{"compound": "rhombohedral USc3K3Te8", "space_group": "R-3m, #166", "method": "r2SCAN+rVV10", "unit-cell volume (hexagonal axes) [Å³]": 1542, "number of formula units Z": 3, "volume per atom [Å³]": 34.26}
{"compound": "rhombohedral Nb2TiB6", "space_group": "R-3m, #166", "method": "DFT-r2SCAN", "unit-cell volume (hexagonal axes) [Å³]": 243.0, "number of atoms in the cell": 27}
{"compound": "PdSn3P4", "space_group": "Pc", "method": "SevenNet-l3i5 (machine-learned potential)", "unit-cell volume (16 atoms) [Å³]": 394.6}
{"compound": "orthorhombic Au2Ag4PdMg", "space_group": "Fmmm, #69", "method": "DFT-PBEsol", "unit-cell volume (Z = 4) [Å³]": 526.7, "volume per atom [Å³]": 16.46}
{"compound": "monoclinic NbTaAsP", "space_group": "Pc, #7", "method": "BLYP", "unit-cell volume [Å³]": 142.0, "number of atoms in the cell": 8}
{"compound": "hexagonal AsCl5", "space_group": "P63/mmc, #194", "method": "DFT (LDA)", "unit-cell volume [Å³]": 300.0, "number of formula units Z": 2}
{"compound": "NbRu", "space_group": "Pmmn", "method": "SG4", "unit-cell volume [Å³]": 62.38, "number of atoms in the cell": 4, "volume per atom [Å³]": 15.59}
{"compound": "tetragonal Ir4Ti", "space_group": "I4/m, #87", "method": "DFT-PBEsol", "unit-cell volume (10 atoms) [Å³]": 141.6}
{"compound": "rutile TiO2", "space_group": "P42/mnm", "method": "DFT-PBE", "unit-cell volume (6 atoms) [Å³]": 64.08}
{"compound": "tetragonal Bi2Sr2RbCs", "space_group": "P4mm, #99", "method": "DFT-PBEsol", "unit-cell volume [Å³]": 284.8, "number of formula units Z": 1}
{"compound": "LaCu3Hf4O12", "space_group": "Im-3", "method": "DFT-r2SCAN", "unit-cell volume (40 atoms) [Å³]": 474.0}
{"compound": "tetragonal GaAuCd2Te4", "space_group": "I-42m, #121", "method": "r2SCAN+rVV10", "unit-cell volume (Z = 2) [Å³]": 512.3}
{"compound": "Al4BAs3Bi2", "space_group": "R3m", "method": "DFT-PBEsol", "unit-cell volume (hexagonal axes, Z = 3) [Å³]": 730.3}
{"compound": "PrEuTiO4", "space_group": "P-1", "method": "r2SCAN+U", "unit-cell volume (28 atoms) [Å³]": 394.8}
{"compound": "orthorhombic Si4ON4", "space_group": "Pmm2, #25", "method": "DFT-r2SCAN", "unit-cell volume (9 atoms) [Å³]": 111.1}
{"compound": "Tl6Ba6Hf4IrTa7O36", "space_group": "P-3m1", "method": "DFT-r2SCAN", "unit-cell volume [Å³]": 824.4, "number of atoms in the cell": 60}
{"compound": "triclinic Nb2Ni3Pb3Li4O16", "space_group": "P1, #1", "method": "r2SCAN+U", "unit-cell volume [Å³]": 339.1, "number of formula units Z": 1}
{"compound": "cubic WPb3O6", "space_group": "Fm-3m, #225", "method": "DFT-PBEsol", "unit-cell volume [Å³]": 626.5, "number of atoms in the cell": 40, "volume per atom [Å³]": 15.66}
{"compound": "tetragonal Zn2WZr5", "space_group": "I4/mmm, #139", "method": "r2SCAN+SOC", "unit-cell volume (16 atoms) [Å³]": 312.2}
{"compound": "FeCo6Ga3", "space_group": "R3m", "method": "DFT-r2SCAN", "unit-cell volume (hexagonal axes) [Å³]": 345.6, "number of formula units Z": 3}
{"compound": "monoclinic ZrSeS4", "space_group": "P2/m, #10", "method": "r2SCAN+D3(BJ)", "unit-cell volume [Å³]": 132.9, "number of atoms in the cell": 6}
{"compound": "LiMg2Rh", "space_group": "Fm-3m", "method": "DFT-r2SCAN", "unit-cell volume [Å³]": 255.0, "number of atoms in the cell": 16}
{"compound": "trigonal MgGe2Te2", "space_group": "P-3m1, #164", "method": "r2SCAN+rVV10", "unit-cell volume [Å³]": 139.6, "number of formula units Z": 1}
{"compound": "tetragonal Ti2RuHfO8", "space_group": "P422, #89", "method": "PET-OMat-S (machine-learned potential)", "unit-cell volume [Å³]": 120.9, "number of formula units Z": 1, "volume per atom [Å³]": 10.07}